PET-OMat-S (machine-learned potential) predicts that hcp Au (P63/mmc) has a unit cell volume (2 atoms) of 35.95 Å³.